{"compound": "TiRhPdCu", "space_group": "Pmmm", "method": "r2SCAN", "shear modulus [GPa]": 91.1, "Young's modulus [GPa]": 238, "Poisson ratio": 0.31, "density [g/cm³]": 9.72, "hydrostatic bulk modulus [GPa]": 204, "universal anisotropy index": 0.62}
{"compound": "CaB₂O₆H₄", "space_group": "C2/c", "method": "r2SCAN", "electron density of states mass [m_e]": 0.56, "effective density of conduction states at 300 K [per cm³]": 1e+19, "distance to the next conduction band [eV]": 1.30, "hole mass [m_e]": 3.5, "hole density of states mass [m_e]": 5.3, "effective density of valence states at 300 K [per cm³]": 3.1e+20}